Task: estimate the DFT (r2SCAN) result for trigonal Fe2Se3 (space group #164).
Answer: unit cell volume (Z = 8) 841.2 Å³ and volume per atom 21.03 Å³

Task: estimate the DFT-LDA result for monoclinic LiMg2Sn (space group #8).
Answer: unit cell volume 165.5 Å³ and number of formula units Z 2

Q: What does DFT (r2SCAN) give for BaCaAg2Te2F2 (space group P4mm)?
A: The cell volume V (8 atoms) is 184.2 Å³ and the volume per atom is 23.03 Å³.

Q: What does DFT (r2SCAN) give for monoclinic Pd3Te4 (space group #12)?
A: The cell volume (14 atoms) is 330.8 Å³.

Task: estimate the DFT (PBE) result for YBiCr2O6 (space group R3).
Answer: conventional cell volume (hexagonal axes) 380.2 Å³ and number of atoms in the cell 30

Task: estimate the DFT (r2SCAN) result for K5TaO4Cl2 (space group Amm2).
Answer: volume of the unit cell 555.4 Å³ and number of formula units Z 2

Q: What does PET-OMat-S (machine-learned potential) give for NiAs-type CoAs?
A: The volume of the conventional unit cell is 55.56 Å³, the number of atoms in the cell is 4 and the volume per atom is 13.89 Å³.

Task: estimate the DFT (r2SCAN) result for hexagonal BaC6 (space group #194).
Answer: volume of the unit cell (Z = 2) 171.1 Å³

Q: What does DFT (PBEsol) give for YCo2Cu2Al (space group Cmmm)?
A: The conventional cell volume (Z = 2) is 169.1 Å³.

Q: What does DFT-LDA give for HfZr2N3 (space group P-3m1)?
A: The unit cell volume is 68.76 Å³ and the number of formula units Z is 1.

Q: What does DFT (r2SCAN) give for monoclinic CaLa3Rh4O12 (space group #6)?
A: The cell volume is 244.6 Å³ and the number of atoms in the cell is 20.

Task: estimate the DFT (r2SCAN) result for trigonal Cs3Sb2Br9 (space group #164).
Answer: cell volume V (14 atoms) 539.4 Å³

Task: estimate the SevenNet-l3i5 (machine-learned potential) result for orthorhombic HfTi3O8 (space group #65).
Answer: unit-cell volume 268.6 Å³ and number of formula units Z 2

Q: What does r²SCAN+D4 give for monoclinic Pb2VO2(SeO3)2Cl (space group #4)?
A: The unit cell volume is 437.6 Å³, the number of formula units Z is 2 and the volume per atom is 15.63 Å³.

Task: estimate the DFT (r2SCAN) result for monoclinic NdS2 (space group #14).
Answer: cell volume V (12 atoms) 265.9 Å³

Task: estimate the BEEF-vdW result for Mg6La4LiAg (space group Fmm2).
Answer: unit cell volume (Z = 4) 1332 Å³

Q: What does HSE06+D3 give for tetragonal Ba3Mg2Cd4As6 (space group #139)?
A: The volume of the conventional unit cell (Z = 2) is 737.7 Å³ and the volume per atom is 24.59 Å³.

Task: estimate the DFT (r2SCAN) result for orthorhombic CaCoIr (space group #74).
Answer: unit cell volume 202.8 Å³, number of atoms in the cell 12 and volume per atom 16.90 Å³

Task: estimate the HISS result for Rh3AgGa2 (space group P2/m).
Answer: unit-cell volume 84.03 Å³, number of formula units Z 1 and volume per atom 14.00 Å³

Task: estimate the DFT (r2SCAN) result for CoPt2Cu (space group P4/mmm).
Answer: volume of the unit cell 53.98 Å³, number of formula units Z 1 and volume per atom 13.49 Å³

Q: What does DFT (PBEsol) give for Ta2Nb2Ru (space group I4/mmm)?
A: The unit cell volume is 166.3 Å³ and the number of formula units Z is 2.

Task: estimate the PBE+D3(BJ) result for alpha-Al.
Answer: cell volume 62.93 Å³ and number of atoms in the cell 4

Q: What does hybrid DFT (HSE06) give for orthorhombic EuPtAl2 (space group #63)?
A: The unit-cell volume (16 atoms) is 345.9 Å³.

Task: estimate the DFT (r2SCAN) result for KYIn2Br6 (space group R3).
Answer: conventional cell volume (hexagonal axes) 1140 Å³ and number of atoms in the cell 30

Task: estimate the hybrid DFT (HSE06) result for NaLu2HF6 (space group I-4).
Answer: conventional cell volume 1219 Å³, number of formula units Z 10 and volume per atom 12.19 Å³

Task: estimate the DFT (r2SCAN) result for cubic Al4Sb3N (space group #215).
Answer: unit cell volume (Z = 1) 184.5 Å³

Task: estimate the DFT (PBEsol) result for monoclinic SrNiCuAu (space group #6).
Answer: volume of the conventional unit cell 163.2 Å³ and number of formula units Z 2

Q: What does hybrid DFT (HSE06) give for hexagonal PtRh (space group #187)?
A: The volume of the conventional unit cell is 28.96 Å³ and the number of atoms in the cell is 2.

Task: estimate the hybrid DFT (HSE06) result for rhombohedral InGaO2 (space group #166).
Answer: conventional cell volume (hexagonal axes) 151.1 Å³, number of atoms in the cell 12 and volume per atom 12.60 Å³

Task: estimate the DFT (r2SCAN) result for orthorhombic LaZr2Si2 (space group #65).
Answer: unit cell volume (10 atoms) 223.7 Å³

Q: What does r²SCAN+D3(BJ) give for orthorhombic Pd2AgCu3 (space group #70)?
A: The conventional cell volume (Z = 8) is 641.1 Å³ and the volume per atom is 13.36 Å³.

Q: What does DFT (r2SCAN) give for monoclinic Y2GeSi (space group #11)?
A: The volume of the unit cell (8 atoms) is 177.8 Å³ and the volume per atom is 22.22 Å³.